Calculated properties

According to PBEsol, cubic VCr in Fd-3m, No. 227 has a volume of the conventional unit cell of 190.6 Å³, a number of formula units Z of 8 and a volume per atom of 11.91 Å³. According to optB88-vdW, AgCuAl3 in I4mm has a volume of the conventional unit cell (10 atoms) of 156.3 Å³. According to r2SCAN+rVV10, HfS2 in P63/mmc has a volume of the conventional unit cell of 133.2 Å³ and a number of formula units Z of 2. According to r2SCAN, rhombohedral Ca4RuO6 in R-3c, No. 167 has a volume of the conventional unit cell (hexagonal axes) of 844.6 Å³ and a number of atoms in the cell of 66. According to r2SCAN+U+rVV10, Mn2V3O8 in Pca21 has a volume of the conventional unit cell of 570.4 Å³ and a number of formula units Z of 4. At the BLYP level, LaLuTa2O8 in P2 shows a volume of the conventional unit cell of 165.0 Å³ and a number of formula units Z of 1. According to RPBE, orthorhombic Ca2Cu3O5 in Immm, No. 71 has a volume of the conventional unit cell (20 atoms) of 242.1 Å³. At the r2SCAN+SOC level, tetragonal LuCuIn3 in I4mm, No. 107 shows a volume of the conventional unit cell (Z = 2) of 221.6 Å³ and a volume per atom of 22.16 Å³. At the r2SCAN level, orthorhombic SrCu2SiSe4 in I222, No. 23 shows a volume of the conventional unit cell (Z = 2) of 377.0 Å³. At the PBE level, rhombohedral AlSbO3 in R-3, No. 148 shows a volume of the conventional unit cell (hexagonal axes) of 498.6 Å³, a number of formula units Z of 6 and a volume per atom of 16.62 Å³. According to HSE06+D3, tetragonal carbon diselenide in P42/mnm, No. 136 has a volume of the conventional unit cell (Z = 2) of 214.2 Å³. At the GFN1-xTB (tight binding) level, Ga5AlN6 in Pmm2 shows a volume of the conventional unit cell of 153.7 Å³, a number of atoms in the cell of 12 and a volume per atom of 12.81 Å³. According to mBEEF, tetragonal AgGa2AsTe2 in I-4m2, No. 119 has a volume of the conventional unit cell (Z = 2) of 334.3 Å³. At the HSE06 level, rhombohedral Cs2K2ZnBiP in R3m, No. 160 shows a volume of the conventional unit cell (hexagonal axes, Z = 3) of 940.8 Å³ and a volume per atom of 44.80 Å³. According to PBEsol, rhombohedral HfTaNb2C4 in R3m, No. 160 has a volume of the conventional unit cell (hexagonal axes) of 270.4 Å³ and a number of atoms in the cell of 24. At the PBEsol level, monoclinic HfTiPt10 in C2/m, No. 12 shows a volume of the conventional unit cell of 365.2 Å³, a number of formula units Z of 2 and a volume per atom of 15.22 Å³.